Calculated properties

Calculations on BaRu2In9 [P6/mmm] with DFT (r2SCAN) yield an E_above_hull of 41 meV/atom, an E_coh of 3.33 eV atom⁻¹, a N(E_F) of 0.34 per eV per atom, a bare electronic specific heat coefficient γ of 9.6 mJ/(mol K²) and a calculated density of 7.72 g/cm3.

Calculations on Nb3SbS6 [P6_3/mcm] (element: Sb) with PET-MAD, harmonic, on a structure that the potential relaxed and DFT didn't yield an ω_upper/ω_lower of the lowest phonon gap (MLIP, 1 if none) of 1.26, a ZPE (MLIP) of 44.3 meV/atom, a harmonic lattice entropy at 298 K from ML force field phonons of 259 J/(mol K), a centroid of the Sb partial VDOS from a machine-learned force field (MLFF) of 92 cm-1, an average Sb force constant (MLIP) of 67 N/m and a single-axis rms vibrational amplitude of antimony at 0 K with a machine learning interatomic potential of 0.0402 Å.

With DFT (r2SCAN), we obtain for A15 V3Au a phonon entropy S_ph(50 K) of 10.0 J/(mol K), a phonon entropy S_ph(100 K) of 38.0 J/(mol K), a phonon entropy S_ph(200 K) of 89.6 J/(mol K), a phonon entropy S_ph(298 K) of 125.2 J/(mol K), a phonon entropy S_ph(600 K) of 192.8 J/(mol K) and a phonon entropy S_ph(1000 K) of 243.2 J/(mol K).

Calculations on Ca2MgBiAs [Cmc2_1] with DFT-PBEsol yield a min. optical phonon freq. at Γ (imag. as negative) of 50.75 cm-1, an average linear thermal expansion coefficient at 300 K of 16.93 ppm/°C, a Grüneisen constant γ at 300 K of 1.395, a heat capacity C_p at 300 K of 121.25 J/(mol K) and a S_298.15 of 188.50 J/(mol K).

With DFT (r2SCAN), we obtain for Ba2AgGe3 [Fmmm] an E_above_hull of 0.0 meV/atom, an E_coh of 3.72 eV atom⁻¹, a N(E_F) of 0.17 per eV per atom, a bare electronic specific heat coefficient γ of 2.34 mJ/(mol K²) and a calculated density of 5.91 g/cm3.

Calculations on Ni3(AsO4)2 [P-1] with r2SCAN+U yield a C_v(50 K) of 30 J/(mol K), a C_v(100 K) of 96 J/(mol K), a C_v(200 K) of 187 J/(mol K), a C_v(298 K) of 237 J/(mol K), a C_v(600 K) of 295 J/(mol K) and a C_v(1000 K) of 313 J/(mol K). Experiment gives Ni3(AsO4)2 (phase not stated) a heat capacity of 265.4 J/(mol K) (298.15 K).

With DFT (r2SCAN), we obtain for Fe3Rh2Ir6 [P-1] an E_above_hull of 48 meV/atom, an E_coh of 6.23 eV atom⁻¹, a N(E_F) of 0.78 per eV per atom, a bare electronic specific heat coefficient γ of 20.2 mJ/(mol K²), a calculated density of 16.87 g/cm3 and an energy of formation including the spin-orbit interaction of -0.093 eV atom⁻¹.

Calculations on NbNiPd [Pmmm] (1 + 1 superlattice) with PBEsol+DMFT yield a Sommerfeld coefficient of 6.045 mJ/(mol K²).

Calculations on VWMnGe [F-43m] with PBEsol+DMFT (remark: not the ground state) yield a Sommerfeld coefficient of 14.844 mJ/(mol K²).

Calculations on Cd4TeSe3 [P-43m] with PET-OMAD-S (machine-learned potential) yield an average linear thermal expansion coefficient at 300 K of 3.902 ppm/°C, a Grüneisen constant γ at 300 K of 0.413, a heat capacity C_p at 300 K of 193.52 J/(mol K) and a S_298.15 of 354.88 J/(mol K).

Calculations on VMnPd14 [P4/mmm] with DFT (r2SCAN) yield an E_above_hull of 12 meV/atom, an E_coh of 4.27 eV atom⁻¹, a N(E_F) of 1.01 per eV per atom, a bare electronic specific heat coefficient γ of 38.2 mJ/(mol K²) and a calculated density of 11.2 g/cm3.

With r2SCAN, harmonic, at constant volume, we obtain for CoNi4Be8 [R-3m] a C_V(298 K) from r2SCAN harmonic phonons of 240 J/(mol K).

Calculations on betaII-Li2ZnSiO4 with DFT (r2SCAN) yield a C_v(50 K) of 12.0 J/(mol K), a C_v(100 K) of 40.8 J/(mol K), a C_v(200 K) of 98.4 J/(mol K), a C_v(298 K) of 134.4 J/(mol K), a C_v(600 K) of 177.6 J/(mol K) and a C_v(1000 K) of 191.2 J/(mol K).

With DFT (r2SCAN), we obtain for Hf4Ti2C3Sb3 [C2/c] an E_above_hull of 40 meV/atom, an E_coh of 6.24 eV atom⁻¹, a N(E_F) of 0.49 per eV per atom, a bare electronic specific heat coefficient γ of 13.8 mJ/(mol K²), a calculated density of 10.11 g/cm3 and an energy of formation including the spin-orbit interaction of -0.796 eV atom⁻¹.

With DFT (r2SCAN), we obtain for Er2(SeO3)3 [P-1] a phonon entropy S_ph(50 K) of 32 J/(mol K), a phonon entropy S_ph(100 K) of 99 J/(mol K), a phonon entropy S_ph(200 K) of 224 J/(mol K), a phonon entropy S_ph(298 K) of 322 J/(mol K), a phonon entropy S_ph(600 K) of 531 J/(mol K) and a phonon entropy S_ph(1000 K) of 700 J/(mol K).

Calculations on NiTeO4 [Imma] with r2SCAN+U yield a C_v(50 K) of 13.8 J/(mol K), a C_v(100 K) of 37.2 J/(mol K), a C_v(200 K) of 82.8 J/(mol K), a C_v(298 K) of 109.8 J/(mol K), a C_v(600 K) of 137.4 J/(mol K) and a C_v(1000 K) of 145.2 J/(mol K).

Calculations on BaNb2O6 [R3m] with r2SCAN, harmonic, at constant volume yield a C_V(298 K) from r2SCAN harmonic phonons of 176.4 J/(mol K).

With DFT (r2SCAN), we obtain for Hf2PdSb3 [P-4m2] an E_above_hull of 91 meV/atom, an E_coh of 4.61 eV atom⁻¹, a N(E_F) of 0.45 per eV per atom, a bare electronic specific heat coefficient γ of 6.42 mJ/(mol K²), a calculated density of 10.38 g/cm3 and an energy of formation including the spin-orbit interaction of -0.536 eV atom⁻¹.

Calculations on Mg5Ga5Sn [P-6m2] with DFT (r2SCAN) yield an E_above_hull of 136 meV/atom, an E_coh of 2.41 eV atom⁻¹, a N(E_F) of 0.29 per eV per atom, a bare electronic specific heat coefficient γ of 7.6 mJ/(mol K²), a calculated density of 4.39 g/cm3 and an energy of formation including the spin-orbit interaction of -0.048 eV atom⁻¹.

With DFT (r2SCAN), we obtain for LaCuAuGa2 [Imm2] an E_above_hull of 76 meV/atom, an E_coh of 3.96 eV atom⁻¹, a N(E_F) of 0.57 per eV per atom, a bare electronic specific heat coefficient γ of 6.70 mJ/(mol K²), a calculated density of 9.08 g/cm3 and an energy of formation including the spin-orbit interaction of -0.582 eV atom⁻¹.

Calculations on Ba2Ag4In5 [Fmmm] with DFT (r2SCAN) yield an E_above_hull of 71 meV/atom, an E_coh of 2.83 eV atom⁻¹, a N(E_F) of 0.44 per eV per atom, a bare electronic specific heat coefficient γ of 11.3 mJ/(mol K²) and a calculated density of 7.22 g/cm3.

With DFT (r2SCAN), we obtain for Ti3PdC [I4/mcm] an E_above_hull of 11 meV/atom, an E_coh of 5.84 eV atom⁻¹, a N(E_F) of 0.42 per eV per atom, a bare electronic specific heat coefficient γ of 4.95 mJ/(mol K²) and a calculated density of 6.13 g/cm3.

With r2SCAN+rVV10, we obtain for SnVTe4 [C2/m] an E_above_hull of 92 meV/atom, an E_coh of 3.35 eV atom⁻¹, a N(E_F) of 0.46 per eV per atom, a bare electronic specific heat coefficient γ of 6.54 mJ/(mol K²), a calculated density of 6.42 g/cm3 and an energy of formation including the spin-orbit interaction of -0.284 eV atom⁻¹.

With DFT (r2SCAN), we obtain for MgMo2Ir3 [P4/mmm] an E_above_hull of 19 meV/atom, an E_coh of 6.07 eV atom⁻¹, a N(E_F) of 0.59 per eV per atom, a bare electronic specific heat coefficient γ of 8.34 mJ/(mol K²), a calculated density of 14.78 g/cm3 and an energy of formation including the spin-orbit interaction of -0.336 eV atom⁻¹.